Computed values

crystal  symmetry  case  method  remark  result
Ag3ScLa4  Pmmm  -  r²SCAN  -  saturation magnetic polarisation Js 0.017 T; degree of spin polarisation at the Fermi energy 10 %
La4AsSeS2  P2/m  -  r2SCAN+rVV10  -  C_abs/V of a small sphere in water (400–700 nm) 16 μm²/μm³; C_abs/V of a small sphere in water (700–1350 nm) 29 μm²/μm³
Rb2SeBr4  I4/mmm  -  r2SCAN+rVV10  -  V/N 37 Å³/atom
TaBa2Li3N4  C2/c  -  r²SCAN  -  ⟨q_Bader⟩(Li) 0.87 e; ⟨q_Bader⟩(Ba) 1.35 e; ⟨q_Bader⟩(Ta) 2.27 e; ⟨q_Bader⟩(N) -1.89 e
Si2O5H2  C2  -  r2SCAN+rVV10  -  calculated band gap Eg 6.2 eV
InAg3GeO5  C2/m  -  r²SCAN  -  V/N 14 Å³/atom
FeCs4Se4  P42/nmc  -  r2SCAN+rVV10  -  ⟨q_Bader⟩(Cs) 0.78 e; ⟨q_Bader⟩(Fe) 0.97 e; ⟨q_Bader⟩(Se) -1.02 e
Co5Pt2Fe7  P4/mmm  -  MS-B86bl  -  magnetization M 2.1 μ_B/atom
Ga3Cu3Te4Se2  C2  Co(Cu), growth environment most conducive to this defect, lattice site 4c (0.13, 0.51, 0.38)  r2SCAN+rVV10 with HSE06 band edges  further charges may be stable  midgap formation energy 0.43 eV
SrSi(AsO4)2  C2/m  -  r²SCAN  -  VB1–VB2 splitting 0.14 eV
NbAgF6  C2/m  -  r²SCAN  -  hull distance 10 meV per atom; cohesive energy Ec 4.67 eV atom⁻¹; calculated density 4.02 g/cm^3
Ba2NdMoO6  P-1  (010) surface, ending in half a plane of Nd over BaO2  r2SCAN+U  The ionisation energy lies outside the usual range, so it may be wrong; 4f moments left out  magnetization integrated within the sphere around each topmost Mo atom 0.47 Bohr magnetons
AlCu2Ni5  I4/mmm  -  r²SCAN  metallic, and in good metals electrons carry most of the heat  B/G ratio 2.37; speed of longitudinal sound waves 6.00 km/s; shear sound velocity 3.12 km/s; Debye velocity 3.49 km/s; ΘD 468 K; κ_min 1.4 W/mK
tetragonal yttrium pyrogermanate  -  p-type transport  HSE06 + SOC  The holes are so heavy that they may hop rather than move in bands, which the calculation assumes  Seebeck coefficient S at T = 300 K and doping concentration 1e+18 cm⁻³ 765 uV/K; Seebeck coefficient S at T = 300 K and doping concentration 1e+19 cm⁻³ 567 uV/K; Seebeck coefficient S at T = 300 K and doping concentration 1e+20 cm⁻³ 370 uV/K; Seebeck coefficient S at T = 300 K and doping concentration 1e+21 cm⁻³ 183 uV/K
La2OSeF2  R-3m  conduction-band electrons  r2SCAN + SOC  -  largest ratio of power factor to scattering time at 300 K 7.0 ×10¹⁰ W/(m K² s); largest ratio of power factor to scattering time at 600 K 11 ×10¹⁰ W/(m K² s); largest ratio of power factor to scattering time at 900 K 12 ×10¹⁰ W/(m K² s)
magnesium fluoride  Pbcn  V(F), at the allowed chemical potentials that minimize its formation energy  r2SCAN with HSE06 band edges  -  defect formation energy ΔHD,q (q = +1, EF = EV) -5.62 eV; defect formation energy ΔHD,q (q = 0, EF = EV) 1.55 eV; defect formation energy ΔHD,q (q = -1, EF = EV) 10.02 eV